compound; space group; case; method; remark; result; expt.
KAl3(SO4)2(OH)6; R-3m; -; r2SCAN meta-GGA; -; "E_above_hull 0.0 meV per atom; atomisation energy per atom 4.74 eV atom⁻¹; calculated density 2.83 g/cc"; density 2.8 g/cm³ (alunite, specific gravity)
Cu4O3(O2); C2/c; -; r2SCAN+U; -; heat of formation -0.6 eV atom⁻¹; -
Ag2SiSe3; Cmc21; -; HSE06 + spin-orbit coupling; -; S (undoped, τ ∝ 1/DOS, 900 K) -818 uV/K; -
Ca3MgGa16; Pm; -; r2SCAN meta-GGA; -; electronic density of states near the Fermi level (within about 0.4 eV) 0.176 states/eV per atom; -
AgAu10Ga2; Fmmm; -; r2SCAN meta-GGA; -; "plasma frequency 5.39 eV; Fermi velocity v_F (rms) 9.07 ×10⁵ m/s; bulk resistivity × electron mean free path 16.4 ×10⁻¹⁶ Ω m²; lowest Drude plasma frequency 4.75 eV; maximum plasma energy ħω_p 6.07 eV; ρλ product along the best axis 13.0 ×10⁻¹⁶ Ω m²"; -
La6PtO12; R-3; -; r2SCAN meta-GGA; -; stiffness matrix element C15 -2.5 GPa; -
CdInBr2F; P2_1/m; -; r2SCAN+rVV10; -; conduction-band effective mass 0.46 m_0; -
Y2Fe2Si2C; C2/m; -; DFT (PBEsol); -; magnetization M 0.0 μ_B/atom; -
BaPdRuGe2; I-4m2; -; rMS-RPBEl; -; heat of formation -0.6 eV atom⁻¹; -
TiTa4NbGe3; R3; -; DFT (PBEsol); -; "electronic density of states near the Fermi level (within about 0.4 eV) 0.565 states/eV per atom; highest zone-center phonon frequency of the computed cell 279.2 cm-1"; -
CaHfIr2; P4/mmm; -; r2SCAN meta-GGA; -; "density of states at the Fermi level with spin-orbit coupling 0.30 per eV per atom; cohesive energy with SOC 5.98 eV atom⁻¹"; -
Dy4MgRh; F-43m; -; r2SCAN meta-GGA; -; "C_abs/V of a small sphere in water (400–700 nm) 16 μm²/μm³; C_abs/V of a small sphere in water (700–1350 nm) 5.8 μm²/μm³"; -
cubic InP (110) on a sulvanite-type Cu3TaTe4 (110) substrate; -; -; r2SCAN+rVV10; -; "W_sep 0.77 J m-2; shortest distance across the interface 2.21 Å; interface dipole 0.14 eV"; -
La6RhPd5; Immm; -; r2SCAN meta-GGA; -; "interband ε_2 at 3 eV 9.7; interband ε_2 at 5 eV 10"; -
BaSrBiO4; I4mm; -; r2SCAN meta-GGA; -; "Ba 5d partial density of states at the Fermi level per eV per Ba atom 0.013; Sr 4d partial density of states at the Fermi level per eV per Sr atom 0.013; Bi 6s partial density of states at the Fermi level per eV per Bi atom 0.19; Bi 6p partial density of states at the Fermi level per eV per Bi atom 0.041; O 2p partial density of states at the Fermi level per eV per O atom 0.11"; -
Fe6CoGe; R-3m; -; Meep, on r2SCAN; -; polarization extinction ratio (PER) of the wire grid at 365 nm 31.2 dB; -
MgPtGa6; C2/m; -; r2SCAN meta-GGA; -; "average net Bader charge per Mg atom 1.58 e; average net Bader charge per Pt atom -1.61 e; average net Bader charge per Ga atom 0.01 e"; -
BiTa3O9; P-3m1; -; r2SCAN meta-GGA; -; "Wulff-averaged surface energy 0.50 J m-2; fractional area of the dominant set of symmetry-equivalent faces on the Wulff polyhedron 46 %; Wulff shape flatness 2.58; elongation of the Wulff shape 1; sphericity (Wulff construction) 0.80; formation energy of a 5 nm nanoparticle -2.646 eV atom⁻¹"; -
Al2In2GaN5; R-3m; -; DD-PBE0+SOC; -; calculated minimum direct energy gap 2.848 eV; -
Mg4Hf3ZrRh4Ga4; P-43m; -; DFT (PBEsol); -; "electronic density of states near the Fermi level (within about 0.4 eV) 0.441 states/eV per atom; ΔE_mix vs. F-43m MgHfRhGa and F-43m MgZrRhGa -0.406 meV per atom"; -
C16H11BrN2O3; P-1; -; r2SCAN+rVV10; -; "number of 2p electrons per carbon atom in filled states 2.7; C 2p-band center vs. VBM (occupied states) -5.04 eV; number of 1s electrons per hydrogen atom in filled states 0.7; H 1s-band center vs. VBM (occupied states) -5.77 eV; number of 2p electrons per oxygen atom in filled states 4.3; O 2p-band center vs. VBM (occupied states) -4.37 eV"; -
Cs2KAl3F12; R-3m; -; r2SCAN shifted to the HSE06 gap; -; "n(0) 1.42; electronic part of the relative permittivity (ε_el) 2.03; refractive index at 589 nm 1.43; double refraction at long wavelengths 0.001; optical anisotropy Δn (589 nm) 0.001; ν_d 110"; -
Ca6In2NF; Fm-3m; -; r2SCAN meta-GGA; -; average volume per atom 24 Å^3/atom; -
ilmenite-type sodium niobate; R-3; -; HSE06 hybrid DFT; -; calculated bandgap energy 5.7 eV; NaNbO3 (Pbcm): band gap 3.4 eV (photoconductivity)
BaAgAu10; Pmmm; -; r2SCAN meta-GGA; -; electronic density of states at the Fermi level N(E_F) 0.24 per eV per atom; -
cubic PtSn2 (111) on a cubic GaAs (111)B substrate; -; -; r2SCAN+rVV10; -; "shortest distance across the interface 2.37 Å; interface dipole -0.19 eV"; -
NiPd2AuAl4; R-3m; -; r2SCAN meta-GGA; -; "R(450 nm) 51 %; R(550 nm) 47 %; R(633 nm) 38 %; R(650 nm) 38 %"; -
Cu3Bi; Pm-3m; -; r2SCAN meta-GGA; metallic, and in good metals electrons carry most of the heat; "ratio of bulk to shear moduli (K/G) 3.88; longitudinal sound velocity v_L 3.61 km s⁻¹; sound velocity v_T (shear mode) 1.58 km s⁻¹; average elastic wave velocity v_m 1.79 km s⁻¹; Debye temperature T_D 213 K; amorphous limit of the lattice thermal conductivity 0.60 W m⁻¹ K⁻¹"; -
La4S2TeSeH4; C2/m; -; SCAN; -; calculated minimum direct energy gap 2.445 eV; -
InGeO3; P-31m; -; PBEsol+D3; -; reciprocal of the direction-averaged inverse hole effective mass 0.824 m_0; -
β-magnesium molybdate; C2/m; self-trapped electron polaron; r2SCAN meta-GGA; -; "E_trap 0.89 eV; energy level below the conduction band minimum 2.04 eV; lattice distortion energy 1.15 eV; activation energy for hopping 0.42 eV"; -
BaGeOF4; Pbcm; -; r2SCAN with HSE06 band edges; only lower bounds; n-type Fermi-level limit below the conduction band edge 1.38 eV; -